HfPd3Zn2 (space group P4/mmm); DFT (r2SCAN); formation enthalpy -0.61 eV atom⁻¹
MoTi8Sb2 (space group Immm, no. 71); DFT (r2SCAN); formation enthalpy -0.27 eV atom⁻¹
NiMoTi2 (space group P4/mmm, no. 123); RPA@r2SCAN; formation enthalpy -0.22 eV atom⁻¹
B7C2N7 (space group Cm, no. 8); DFT (r2SCAN); formation enthalpy -1.15 eV atom⁻¹
MoHf2Si6 (space group C222, no. 21); SevenNet-0 (machine-learned potential); formation enthalpy -0.53 eV atom⁻¹
In4AgPd2Ba (space group R-3m, no. 166); DFT (r2SCAN); formation enthalpy -0.46 eV atom⁻¹
Sm4Si2O7S3 (space group I41/amd, no. 141); hybrid DFT (HSE06); formation enthalpy -3.04 eV atom⁻¹
ordered Cr2Ga0.5Al0.5 (space group P4/mmm, no. 123); DFT (r2SCAN); formation enthalpy -0.11 eV atom⁻¹
PtMgAsO6 (space group P-31c, no. 163); DFT (r2SCAN); formation enthalpy -1.40 eV atom⁻¹
TaCsI3 (space group P63/mmc, no. 194); DFT (r2SCAN); formation enthalpy -0.87 eV atom⁻¹
IrPd3Al4 (space group R3); DFT (r2SCAN); formation enthalpy -0.91 eV atom⁻¹
Cu7Mn11O24 (space group P1); r2SCAN+U; formation enthalpy -1.58 eV atom⁻¹
6H-BTO; DFT (r2SCAN); formation enthalpy -3.41 eV atom⁻¹; vs observed: BaTiO3 (P4mm): formation enthalpy -1659.8 kJ/mol, or -3.4405 eV/atom (298 K)
Hf2CdTeO8 (space group Cmmm, no. 65); DFT (r2SCAN); formation enthalpy -2.46 eV atom⁻¹
Mo2MgO4 (space group Fd-3m, no. 227); r2SCANh; formation enthalpy -2.13 eV atom⁻¹
Al2GaIn3As6 (space group P3m1, no. 156); r2SCAN+D4; formation enthalpy -0.43 eV atom⁻¹
Ag13Ta12N11 (space group P-6m2); DFT (r2SCAN); formation enthalpy -0.78 eV atom⁻¹
molybdenum phosphide (space group P63/mmc, no. 194); hybrid DFT (HSE06) (remark: doubtful: it includes the strain energy of another functional's geometry); formation enthalpy -0.67 eV atom⁻¹
Rh5NiTa6 (space group Immm, no. 71); DFT (r2SCAN); formation enthalpy -0.44 eV atom⁻¹
CdZnBeS2Se (space group P21, no. 4); PET-OMAD-S (machine-learned potential); formation enthalpy -0.79 eV atom⁻¹
Ga7P2Bi3Sb2 (space group R3m, no. 160); DFT (r2SCAN); formation enthalpy -0.13 eV atom⁻¹
YCsSiO4 (space group P21/m, no. 11); DFT (r2SCAN); formation enthalpy -3.13 eV atom⁻¹
Ag3Mg6Ba2 (space group P-62m, no. 189); DFT (r2SCAN); formation enthalpy -0.10 eV atom⁻¹
Ca2AgCoN2 (space group Pmmm); DFT (r2SCAN); formation enthalpy -0.56 eV atom⁻¹
ordered PdGe0.2Si0.8 (space group P4/mmm, no. 123); hybrid DFT (HSE06) (remark: doubtful: it includes the strain energy of another functional's geometry); formation enthalpy -0.37 eV atom⁻¹
Tl2SnTeSe5 (space group Cmc21); r2SCAN+rVV10; formation enthalpy -0.32 eV atom⁻¹
Mn9NbHf2 (space group R-3m, no. 166); DFT (r2SCAN); formation enthalpy 0.01 eV atom⁻¹
CdI2-type SiS2 (space group P-3m1); r2SCAN+D4; formation enthalpy -0.65 eV atom⁻¹; vs observed: SiS2 (Ibam): formation enthalpy -250.6 kJ/mol (298 K)
YMnO4 (space group I41/amd); r2SCAN+U; formation enthalpy -2.53 eV atom⁻¹
Pd2Y3 (space group P4/mbm, no. 127); DFT (r2SCAN); formation enthalpy -0.72 eV atom⁻¹
tungsten(VI) oxide (space group P63/mcm, no. 193); hybrid DFT (HSE06) (remark: doubtful: it includes the strain energy of another functional's geometry); formation enthalpy -2.11 eV atom⁻¹; vs observed: WO3 (yellow, P21/c): formation enthalpy -840 kJ/mol (298 K)
Sc3As2Te (space group I4/mmm); DFT (r2SCAN); formation enthalpy -1.49 eV atom⁻¹